According to r2SCAN, LiRe2Al5 (P4/mmm) has a unit-cell volume of 116.2 Å³, a number of atoms in the cell of 8 and a volume per atom of 14.53 Å³.